DFT results

| Formula | Symmetry | Functional | Result |
|---|---|---|---|
| Hf6N | P-31m | r2SCAN | hull distance 11 meV per atom; cohesive energy 6.74 eV atom⁻¹; electronic DOS g(EF) 0.66 per eV per atom; Sommerfeld parameter γ from the bare DOS at EF 10.92 mJ/(mol K²); calculated density 13.1 g/cm3; SOC-corrected formation energy -0.602 eV atom⁻¹ |
| Ti2Ta4Al3C3 | C2/c | r2SCAN | hull distance 0.0 meV per atom; cohesive energy 6.93 eV atom⁻¹; electronic DOS g(EF) 0.32 per eV per atom; Sommerfeld parameter γ from the bare DOS at EF 9.0 mJ/(mol K²); calculated density 9.20 g/cm3; SOC-corrected formation energy -0.698 eV atom⁻¹ |
| SrMg5Ni2 | Immm | r2SCAN | hull distance 81 meV per atom; cohesive energy 2.50 eV atom⁻¹; electronic DOS g(EF) 0.63 per eV per atom; Sommerfeld parameter γ from the bare DOS at EF 11.92 mJ/(mol K²); calculated density 3.13 g/cm3 |
| Rh2NbAl | P4/mmm | r2SCAN | hull distance 0.0 meV per atom; cohesive energy 6.06 eV atom⁻¹; electronic DOS g(EF) 0.51 per eV per atom; Sommerfeld parameter γ from the bare DOS at EF 4.80 mJ/(mol K²); calculated density 9.37 g/cm3 |